{"formula": "AlBiO3", "sg": "#99", "xc": "MACE-MPA-0 (machine-learned potential)", "cell volume per atom [Å³/atom]": 12.4}
{"formula": "WMo3Se4Te4", "sg": "Cm", "case": "sheet, 2 layers", "xc": "LDA", "remark": "doubtful", "E_vac − E_VBM [eV]": 5.74}